Computed values

[r2SCAN] La₂RuGe₃ in Fmmm: imaginary part of the dielectric constant due to interband transitions at 0.5 eV = 47, imaginary part of the dielectric constant due to interband transitions at 0.75 eV = 34, imaginary part of the dielectric constant due to interband transitions at 1 eV = 24, imaginary part of the dielectric constant due to interband transitions at 1.25 eV = 19, imaginary part of the dielectric constant due to interband transitions at 1.5 eV = 21, imaginary part of the dielectric constant due to interband transitions at 2 eV = 16
[PBEsol] GeSi₂ in I4̄m2: elastic constant C33 = 144.2 GPa, elastic constant C44 = 71.29 GPa, Poisson's ratio νH in the Hill approximation = 0.220, empirical Vickers hardness estimate = 8.898 GPa, polycrystalline longitudinal sound velocity = 6.925 km s⁻¹, speed of sound (shear waves, polycrystal) = 4.150 km s⁻¹
[r2SCAN with HSE06 band edges] Y3InO6 in R-3, Y vacancy: ZPL (e⁻ capture at q = -2) = 2.91 eV, relaxation energy E_rel (electron capture, initial charge -2) = 1.16 eV, mean phonon energy Eph for capture of an electron by the -2 charge state = 49 meV, HR factor S, lower limit (e⁻ capture, charge state -2) = 23.4, classical barrier for electron capture by multiphonon emission at a center of charge -2 = 0.66 eV, PL band maximum ħω_max for radiative capture of a CBM electron in charge state -2 = 1.75 eV
[r2SCAN] Sr2Zn2O2TeS in P3m1: specific heat capacity at constant volume cV (T = 298 K) = 0.362 kJ/(kg K)
[r2SCAN with HSE06 band edges] Ca₂ZnN₂ in I4/mmm, interstitial H (Hᵢ), at the chemical potential limit most favorable to the defect: defect formation energy with EF halfway between the VBM and CBM = 0.54 eV
[r2SCAN+rVV10] C₁₅H₁₆N₄O₂ in Cc: valence-band separation Ev1 − Ev2 = 0.00 eV
[WC] BaGa₂HfO₆ in R3̄: theoretical lowest direct band-gap energy E_dir = 3.584 eV
[r2SCAN+rVV10] RbPrS2 in R-3m, at 600 K: frequency below which phonons contribute 50% of κL = 53 1/cm, frequency below which phonons contribute 90% of κL = 109 1/cm
[r2SCAN] NaBi(SeO₄)₂ in C2/m: b-axis hole mass mh,b = 1.3 mₑ, effective mass of holes in the a direction = 5.3 mₑ
[r2SCAN] Ta2Nb4W in P-1: density of states at the Fermi level with spin-orbit coupling = 1.15 per eV per atom, atomization energy per atom with SOC = 6.87 eV per atom
[r2SCAN] Be₃TaBO₇ in R3m: formation energy = -2.89 eV per atom
[r2SCAN] SrGa₂SnO₆ in R3̄: unsigned quadrupole coupling constant (QCC) of Ga = 18.4 MHz, frequency of the uppermost Ga NQR line = 9.18 MHz, Sn-site Vzz = 7.35 ×10²¹ V/m², EFG asymmetry parameter η at the Sn site = 0.00, O-site Vzz = -3.74 ×10²¹ V/m², EFG asymmetry parameter η at the O site = 0.48
[r2SCAN+rVV10] C₇H₇NO₆Zn in C2/c (remark: without LO-TO splitting): top zone-centre optical mode = 3400 1/cm
[r2SCAN+rVV10] Sr3CaSb2 in Immm: C_abs/V of a small sphere in water (400–700 nm) = 7.1 μm²/μm³, C_abs/V of a small sphere in water (700–1350 nm) = 3.3 μm²/μm³
[r2SCAN] CaYPdPt in Amm2: colour parameter L* = 75, CIE a* = 0.00, color parameter b* = 0.00, CIELAB chroma C* = 0.00
[r2SCAN+rVV10] Cmcm Sr2Ta2O7(010) on Pm-3m SrTiO3(110): ideal work of separation = 1.08 J/m², minimum atom–atom distance between film and substrate = 2.39 Å, interfacial dipole = -0.31 eV